First-principles data

[DFT-PBEsol] PdAuAgIn (I-4m2): volume of the unit cell (8 atoms) = 135.4 Å³